Computed values

tetragonal Zn₂GeSiN₄ (I4̄, #82) by EV93 (remark: doubtful) -> hole conductivity effective mass (directional harmonic mean) 1.350 m_0
Cs2CaCl2I2 (I4/mmm) by r²SCAN+D3(BJ)-ATM+SOC -> hole conductivity effective mass (directional harmonic mean) 1.147 m_0
trigonal ordered SnS₁.₅Se₀.₅ (P3m1, #156), (0001) biaxial strain, ε = +2% by r²SCAN+D3(BJ) (remark: doubtful) -> hole conductivity effective mass (directional harmonic mean) 0.987 m_0
cubic Rb₂NaIrCl₆ (Fm3̄m, #225) by PBEsol -> hole conductivity effective mass (directional harmonic mean) 2.158 m_0, polycrystalline shear modulus in the Voigt-Reuss-Hill approximation 12.27 GPa, Hill Young's modulus EH 31.58 GPa, c11 49.70 GPa, c12 12.23 GPa, c44 9.18 GPa
trigonal CaMg₂P₂O₈ (P3̄, #147) by r2SCAN (remark: doubtful) -> hole conductivity effective mass (directional harmonic mean) 4.124 m_0
C5H7N11O6 (P-1), at 0.5 GPa by TM (remark: doubtful) -> hole conductivity effective mass (directional harmonic mean) 4.511 m_0
tetragonal Hg₂ZnSe₂Te (I4̄m2, #119) by LMBJ -> hole conductivity effective mass (directional harmonic mean) 0.160 m_0
monoclinic KRbLaYTe₃S (Pm, #6) by HISS -> hole conductivity effective mass (directional harmonic mean) 0.475 m_0, polycrystalline shear modulus in the Voigt-Reuss-Hill approximation 17.55 GPa, Hill Young's modulus EH 43.95 GPa, frequency of the highest optical mode at Γ in the computed cell 214.8 1/cm, KRbLaYTe₄–KRbLaYS₄ mixing energy (P2/m endmembers as reference) 14.03 meV atom⁻¹, ν (Hill average) 0.252
hexagonal InLiO₂ (P6₃/mmc, #194) by SCAN (remark: doubtful) -> hole conductivity effective mass (directional harmonic mean) 1.793 m_0
monoclinic YSc₆InN₈ (C2/m, #12), (001) plane strained biaxially by +3%, remaining dimensions unchanged by PBEsol -> hole conductivity effective mass (directional harmonic mean) 0.388 m_0, direction-averaged in-plane stress σip (positive for tension) 12.44 GPa
orthorhombic ordered Sc₀.₅Al₀.₅N (Pmc2₁, #26) by r2SCAN (remark: doubtful: it relaxed to a cell whose proportions differ from the given one's by over 8%) -> hole conductivity effective mass (directional harmonic mean) 1.202 m_0, median energy of optical transitions 7.009 eV
orthorhombic Mg₄MnSe₂Te₃ (Imm2, #44) by vdW-DF2 (remark: not the ground state; doubtful) -> hole conductivity effective mass (directional harmonic mean) 0.513 m_0